| formula | space group | case | theory | result |
|---|---|---|---|---|
| In2SbTe5 | C2/m | - | r²SCAN+rVV10 | density 6.42 g/cm³; energy relative to the most stable decomposition products 29 meV/atom; E_coh per atom 2.85 eV per atom; N(EF) 0.07 per eV per atom |
| Ca3Ti3Cu4 | Pmmn | - | r2SCAN meta-GGA | density 4.12 g/cm³; energy relative to the most stable decomposition products 13 meV/atom; E_coh per atom 3.69 eV per atom; N(EF) 0.53 per eV per atom |
| MgTi2O2(PO4)2 | P21/c | titanium vacancy | HSE06 hybrid DFT | (−1/−2) defect level above the top of the valence band 2.55 eV; (−1/−2) defect level below the bottom of the conduction band 2.52 eV; (−2/−4) defect level above the top of the valence band 3.07 eV; (−2/−4) defect level below the bottom of the conduction band 1.99 eV |
| beta-Si3N4(11-20) | - | - | r2SCAN meta-GGA | surface ionization potential (IP) 5.22 eV |
| RhAgZn6 | Pmm2 | - | r2SCAN meta-GGA | Rh 4d PDOS at EF (states/eV/Rh atom) 0.51; Ag 4d PDOS at EF (states/eV/Ag atom) 0.038; Zn 3d PDOS at EF (states/eV/Zn atom) 0.006 |
| Li2Cu2TiS4 | I-42m | - | r2SCAN meta-GGA | E_hull 3 meV/atom; E_coh per atom 4.21 eV per atom; density 3.09 g/cm³ |
| RbAg2HfF8 | C2/m | - | r2SCAN meta-GGA | V/N 18.4 Å³ per atom |
| Pd2InSb | P-6m2 | - | r2SCAN meta-GGA | principal EFG component Vzz at the Pd site -7.44 ×10²¹ V/m²; EFG asymmetry (Pd) 0.00; magnitude of the Pd quadrupole coupling constant 119 MHz; Pd NQR frequency ν_NQR (highest line) 35.6 MHz; principal EFG component Vzz at the In site 8.71 ×10²¹ V/m²; EFG asymmetry (In) 0.00 |